| Crystal | Symmetry | Theory | Remark | Heat of formation [eV/atom] |
|---|---|---|---|---|
| MgYAuAg | F-43m | HSE06 | doubtful: it includes the strain energy of another functional's geometry | -0.6 |
| LaYCN2O2 | P3m1 | r2SCAN+rVV10 | - | -2.4 |